formula	symmetry	functional	remark	result
CaPdGa2Si	C2	r²SCAN	-	cell volume (10 atoms) 181.9 Å³
Sn3WTeSe4	Pc	HSE06+D3	-	cell volume V (36 atoms) 876.6 Å³
Tl7Fe2F11	Pm	GGA-PBEsol	-	volume of the unit cell (20 atoms) 358.8 Å³; volume per atom 17.94 Å³
BaAgTe2	P2_1/c	r²SCAN	-	cell volume 520.8 Å³; number of formula units Z 4
Cu2GaBS4	I-4	GGA-PBEsol	-	volume of the unit cell 254.9 Å³; number of formula units Z 2
LiRh8CuIn10	P4/m	r2SCAN+rVV10	-	cell volume V (Z = 1) 328.2 Å³
CaO3	Aea2	SevenNet-0 (machine-learned potential)	-	conventional cell volume (16 atoms) 206.1 Å³
K2TeO3	P-3	r²SCAN	-	unit-cell volume (12 atoms) 241.6 Å³
SnSi2N4	Pm	r²SCAN	-	volume of the unit cell (14 atoms) 168.7 Å³
La2Ni5Pt5	Pmmm	r²SCAN	-	unit cell volume (Z = 1) 199.1 Å³
Pb2TiSnO6	I4mm	MACE-MPA-0 (machine-learned potential)	-	unit-cell volume (20 atoms) 298.5 Å³
InGa4P2As3	I-4m2	r²SCAN	-	cell volume V 456.0 Å³; number of formula units Z 2
ordered In0.6Al0.4Sb	R3m	HSE	-	unit cell volume (hexagonal axes, 30 atoms) 980.4 Å³
InTlF6	R-3	PET-MAD-S 1.6 (machine-learned potential)	doubtful: it relaxed to a cell whose proportions differ from the given one's by over 8%	volume of the conventional unit cell (hexagonal axes) 359.0 Å³; number of atoms in the cell 24
Y2Ir3Al	R-3m	r²SCAN	-	volume of the unit cell (hexagonal axes) 320.8 Å³; number of formula units Z 3; volume per atom 17.82 Å³
Ga4P3As	P-4m2	r2SCAN+D3(BJ)	-	unit cell volume 166.7 Å³; number of formula units Z 1; volume per atom 20.84 Å³
PtF2	P42/mnm	GGA-PBEsol	doubtful: a missing or small moment may come from starting with too little spin, or none	cell volume 82.92 Å³; number of formula units Z 2
NbV2	Fd-3m	r2SCAN+D3(BJ)-ATM	-	volume of the unit cell (Z = 8) 358.4 Å³; volume per atom 14.93 Å³
alpha-quartz SiO2	P3221	SevenNet-0 (machine-learned potential)	-	unit cell volume 120.3 Å³; number of formula units Z 3
Ta2V3Mn	R-3m	r²SCAN	-	unit-cell volume (hexagonal axes, 18 atoms) 259.6 Å³
FeMo5Ge2	P-4m2	GGA-PBEsol	-	volume of the conventional unit cell (8 atoms) 114.4 Å³
KCNSe	P21/c	HSE	-	unit cell volume 431.1 Å³; number of atoms in the cell 16
Ag4SiO4	P4_2/n	GGA-PBEsol	-	conventional cell volume (18 atoms) 254.2 Å³; volume per atom 14.12 Å³
LaIrAlSi	Cmcm	r²SCAN	-	unit cell volume 321.6 Å³; number of formula units Z 4; volume per atom 20.10 Å³